First-principles data

Formula & Space group & System & Functional & Remark & Computed energy gap [eV] \\
\hline
PbSe4 & P1 & - & HSE06 & - & 1.57 \\
KO5TiU & C2/c & - & r²SCAN+U & - & 2.50 \\
Cl8In2Mg3 & C2/m & - & HSE06 & - & 4.35 \\
C16H13FN2O2 & P-1 & - & HSE06 & - & 3.47 \\
AlAs3Ga3P & Pmm2 & - & HSE06 & - & 1.83 \\
Cl6KV & F-43m & uniaxial [111] strain of +2%, laterally clamped & mTASK & doubtful: the differences between the cells may be largely numerical noise or rounding & 1.64 \\
Y2NiZnC & P4/mmm & - & PBEsol & - & 0.00 \\
Ca3Rh8Sr & R3m & - & HSE06 & - & 0.00 \\